DFT results

Crystal & Space group & Functional & Result \\
\hline
Zr5CuGe3 & P63/mcm & DFT-r2SCAN & maximum ρλ over the transport axes 36.2 ×10⁻¹⁶ Ω m² \\
Cs3Ca2SnCl9 & P-3m1 & r2SCAN+rVV10 & 5p orbital population per Cs atom (occupied states) 6.0; occupied Cs 5p band center relative to the valence band maximum -7.38 eV; 5s orbital population per Sn atom (occupied states) 1.9; occupied Sn 5s band center relative to the valence band maximum -4.12 eV; 5p orbital population per Sn atom (occupied states) 1.3; 3p orbital population per Cl atom (occupied states) 5.7 \\
VRh2Na3S6 & C2/m & DFT-r2SCAN & net magnetization 0.11 T \\
Sr3Ga2O6 & R-3 & DFT-HSE06 & calculated minimum vertical gap between the valence and conduction bands 4.46 eV \\